Task: estimate the rVV10 result for Re2S2Se4W in Cm, no. 8.
Answer: cell volume V (Z = 2) 367.8 Å³ and volume per atom 20.43 Å³

Task: estimate the r2SCAN result for Al6Co2NiRh2Ru in Pmm2, no. 25.
Answer: volume of the conventional unit cell 148.7 Å³ and number of formula units Z 1

Task: estimate the BEEF-vdW result for V2WGe2Si4 in C222.
Answer: cell volume (Z = 2) 246.3 Å³

Task: estimate the r2SCAN result for GaN4Sc3 in Cmmm, no. 65.
Answer: unit cell volume 176.2 Å³ and number of formula units Z 2

Task: estimate the r2SCAN result for Cd3Mg2Se6Zn in P-4m2, no. 115.
Answer: unit cell volume 322.6 Å³, number of atoms in the cell 12 and volume per atom 26.89 Å³

Task: estimate the r2SCAN result for RhSi31Y16 in Fmm2, no. 42.
Answer: conventional cell volume 3675 Å³, number of atoms in the cell 192 and volume per atom 19.14 Å³

Task: estimate the r2SCAN+rVV10 result for silicon monotelluride in Cmc21, no. 36.
Answer: cell volume 229.3 Å³, number of atoms in the cell 8 and volume per atom 28.66 Å³

Q: What does optB88-vdW give for B2 RhY in Pm-3m, no. 221?
A: The cell volume is 40.03 Å³ and the number of atoms in the cell is 2.

Task: estimate the r2SCAN0 result for ordered Sc0.625Al0.375N in R-3m, no. 166.
Answer: unit-cell volume (hexagonal axes, 48 atoms) 484.0 Å³ and volume per atom 10.08 Å³

Q: What does r2SCAN give for CErF2Tb in P3m1, no. 156?
A: The unit cell volume (Z = 1) is 72.25 Å³.

Task: estimate the MACE-MPA-0 (machine-learned potential) result for PbRh4Sn7 in P-43m, no. 215.
Answer: conventional cell volume 265.6 Å³ and number of atoms in the cell 12

Task: estimate the PBEsol result for Au2Cu3 in Fdd2, no. 43.
Answer: unit-cell volume 551.8 Å³, number of atoms in the cell 40 and volume per atom 13.79 Å³

Q: What does HSE06 give for GeLi2O6Te in R3, no. 146?
A: The unit cell volume (hexagonal axes, 30 atoms) is 313.5 Å³ and the volume per atom is 10.45 Å³.

Task: estimate the PET-MAD-S 1.6 (machine-learned potential) result for rock-salt NaBr in Fm-3m.
Answer: unit cell volume 210.7 Å³ and number of formula units Z 4

Q: What does PBE give for titanium disulphide in P21/m, no. 11?
A: The cell volume V is 230.9 Å³ and the number of atoms in the cell is 12.

Task: estimate the PBE result for HgPb4Pt in I422, no. 97.
Answer: unit cell volume 324.6 Å³, number of formula units Z 2 and volume per atom 27.05 Å³

Task: estimate the GAM result for CdHg3Te4 in R3m, no. 160.
Answer: unit cell volume (hexagonal axes) 943.1 Å³ and number of formula units Z 3

Task: estimate the PET-OMat-S (machine-learned potential) result for α-NaMnO2 in C2/m.
Answer: cell volume 90.67 Å³ and number of atoms in the cell 8

Q: What does PBEsol give for MnCo in Cmmm (remark: not the ground state; doubtful)?
A: The unit cell volume (12 atoms) is 125.1 Å³.

Task: estimate the HSE06 result for Cu2SiSe3 in Cc.
Answer: unit cell volume 504.6 Å³ and number of atoms in the cell 24

Q: What does r2SCAN give for TaW2 in Fmmm, no. 69?
A: The unit cell volume (Z = 4) is 197.6 Å³ and the volume per atom is 16.47 Å³.

Task: estimate the PBE+U result for GdPdSi3 in P2/m, no. 10.
Answer: unit-cell volume (10 atoms) 182.7 Å³

Q: What does PBEsol give for TiWMn in I4mm?
A: The unit cell volume is 82.58 Å³ and the number of atoms in the cell is 6.

Task: estimate the HISS result for Au2GeMgO4 in I-4, no. 82.
Answer: volume of the unit cell 221.2 Å³, number of formula units Z 2 and volume per atom 13.82 Å³